DFT results

DFT-r2SCAN gives ZrNbSe3Te (space group Pm, #6) (biaxially strained by +3% in the (001) plane, cell otherwise fixed) a density of states N(E) averaged over approximately EF ± 0.4 eV of 0.563 states/eV per atom.
r2SCAN+D3(BJ) predicts that C7H7NO3Se (space group P-1, #2) has a mean atomic volume of 10 Å^3/atom.
r2SCAN+rVV10 predicts that CuAs4S3Cl (space group Pbcm, #57) has an EFG Vzz (Cu) of -0.91 ×10²¹ V/m², a quadrupole asymmetry parameter for copper of 0.55, a magnitude of e²qQ/h at the Cu site of 4.82 MHz, a highest-frequency Cu NQR line of 2.53 MHz, an EFG Vzz (Cl) of -7.79 ×10²¹ V/m² and a quadrupole asymmetry parameter for chlorine of 0.27.
r2SCAN+rVV10 predicts that amorphous Si0.45Al0.23Zn0.21Ba0.11Ox (remark: a learned potential made the glass) has a volumetric mass density of 3.35 g/cc.
DFT-r2SCAN predicts that the 189Os Mössbauer resonance in LaOsRhB2 (space group F222, #22) has an Os isomer shift relative to a ¹⁸⁹Ir source of -1.12 mm/s.
r2SCAN+rVV10 gives Ba4SnSb4 (space group P42/nmc, #137) a valence-band separation Ev1 − Ev2 of 0.00 eV.
DFT-r2SCAN predicts that AgPdO2 (space group P2/m) has an electron effective mass m* of 0.68 mₑ.
r2SCAN with HSE06 band edges predicts that V_{O} in magnesium chromate (MgCrO4) (space group Cmcm, #63) (at (0, 0.25, 0.04), Wyckoff 8f, μi from equilibrium with the crystal's decomposition phases) (remark: further charges may be stable) has a midgap formation energy of 1.97 eV.